Calculated properties

Calculations on LaYPtAu (space group Amm2) with DFT-r2SCAN yield a worst-axis ρ0λ of 21.9 ×10⁻¹⁶ Ω m².